DFT (r2SCAN) predicts that monoclinic RuScCa2O6 (No. 14) has a heat of formation of -2.8 eV/atom.